CoFe7 (space group Fm-3m) by LDA (VWN) → density of states within about 0.2 eV of the Fermi energy 1.601 states/eV per atom, max. atomic spin moment ms 0.000 μ_B
LaMn2Al3 (space group P6/mmm) by r2SCAN → NN Mn–Al separation 2.68 Å, NN La–Mn separation 3.19 Å
Cr13Mn2S20 (space group No. 2) by r2SCAN → E_f -1.04 eV per atom
Mn6ScGe6 (space group No. 71) by r2SCAN → ρλ figure of merit along the worst transport axis 28.7 ×10⁻¹⁶ Ω m², spin polarisation of the current 16 %
Al2CuAgO4 (space group No. 187) by r2SCAN → minimum optical phonon frequency ω_min at the Γ point (imaginary modes negative) 62.09 1/cm, average κL at 300 K 40.59 W m⁻¹ K⁻¹, lattice thermal conductivity perpendicular to the c axis at 300 K 45.34 W m⁻¹ K⁻¹, c-axis lattice thermal conductivity at 300 K 31.08 W m⁻¹ K⁻¹, mean κ_lat of the monoisotopic crystal at T = 300 K 41.05 W m⁻¹ K⁻¹
C6H12S2 (space group No. 2), under 1 GPa pressure by evGW0@r²SCAN → theoretical smallest direct gap 5.173 eV
CaCu2Al3 (space group Cmcm) by r2SCAN → average QTAIM atomic volume of Ca 15.2 Å³, average QTAIM atomic volume of Cu 21.7 Å³, average QTAIM atomic volume of Al 15.4 Å³
KAg2Zn2Cl7 (space group R32) by r²SCAN+rVV10 → DOS effective mass md* of the conduction band 0.49 m_e, effective density of states for electrons at T = 300 K 8.7e+18 cm^-3, energy separation between the two lowest conduction bands 0.84 eV, mh* 2.3 m_e, density of states effective mass of holes 6.6 m_e, hole effective density of states (Nv) at 300 K 4.3e+20 cm^-3
RbBiS2O8 (space group No. 148) by r2SCAN → convex hull distance ΔE_hull 0.0 meV atom⁻¹, E_coh per atom 4.29 eV per atom, density 4.35 g/cm^3, formation energy E_f calculated with spin–orbit coupling (SOC) -1.608 eV per atom
AlAuMg (space group No. 189) by r2SCAN → average interband ε₂ between 800 and 2500 nm 60
RhCoFe2 (space group No. 123) by r2SCAN → reflectance dip wavelength 580 nm, reflectivity at the dip 52 %
MnNiDy2O6 (space group No. 14), at a temperature of 300 K by r²SCAN+U → frequency at which the normalised accumulated lattice thermal conductivity reaches 50% 58 1/cm, frequency at which the normalised accumulated lattice thermal conductivity reaches 90% 195 1/cm
Ga3GeCN3 (space group No. 6) by r2SCAN → minimum optical phonon frequency ω_min at the Γ point (imaginary modes negative) 143.3 1/cm, relative permittivity εr (electronic contribution, averaged over directions) 5.922, long-wavelength index of refraction (isotropic average) 2.433
K2Pu3O14Te2 (space group No. 2) by r2SCAN → theoretical band gap Eg 1.05 eV
TiIrAl3 (space group P3m1) by PET-MAD-S 1.6 (machine-learned potential) → single-crystal elastic constant C44 48.74 GPa, Voigt-Reuss-Hill Poisson ratio ν_VRH 0.311, speed of sound (longitudinal, polycrystalline) 5.510 km/s, transverse sound velocity vt of the polycrystalline aggregate 2.885 km/s, Debye temperature from elastic wave velocities 373.1 K
low-temperature GaLiSi2O6 clinopyroxene by r²SCAN + SOC → SOC-induced valence-band spin splitting 0.00 meV, spin-splitting coefficient αVB 0.00 eV Å, conduction-band spin splitting 0.00 meV, spin-splitting parameter α of the conduction band 0.00 eV Å